Calculated properties

Within WC, CaLi2 (Imma) is found to have a cell volume (Z = 4) of 326.8 Å³ and a volume per atom of 27.23 Å³.